Computed values

Within r2SCAN, Pd9HfSb2 in P4/mmm is found to have a formation energy of -0.53 eV/atom.